Al<sub>2</sub>GaCuSc<sub>4</sub> (space group No. 166)
functional: DFT-r2SCAN
real part of the dielectric function at 633 nm: 1.3
absorptive part ε<sub>2</sub> of the complex permittivity for 633 nm light: 24

IrSr<sub>3</sub>Ba (space group No. 63)
functional: r²SCAN+rVV10
real part of the dielectric function at 633 nm: -1.9
absorptive part ε<sub>2</sub> of the complex permittivity for 633 nm light: 9.2

CaTeSe<sub>2</sub> (space group No. 123)
functional: r²SCAN+rVV10
real part of the dielectric function at 633 nm: -14
absorptive part ε<sub>2</sub> of the complex permittivity for 633 nm light: 1.1

Au<sub>2</sub>AgCa<sub>2</sub> (space group No. 71)
functional: DFT-r2SCAN
real part of the dielectric function at 633 nm: -11
absorptive part ε<sub>2</sub> of the complex permittivity for 633 nm light: 8.3

ZnBaSi (space group No. 187)
functional: DFT-r2SCAN
real part of the dielectric function at 633 nm: 0.40
absorptive part ε<sub>2</sub> of the complex permittivity for 633 nm light: 11

MoPdPt (space group Pnma)
functional: DFT-r2SCAN
real part of the dielectric function at 633 nm: 4.7
absorptive part ε<sub>2</sub> of the complex permittivity for 633 nm light: 36

Ca2RhIr4B4 (space group Fmmm)
functional: DFT-r2SCAN
real part of the dielectric function at 633 nm: 4.5
absorptive part ε<sub>2</sub> of the complex permittivity for 633 nm light: 17

NiNbSi (space group No. 62)
functional: DFT-r2SCAN
real part of the dielectric function at 633 nm: 6.8
absorptive part ε<sub>2</sub> of the complex permittivity for 633 nm light: 22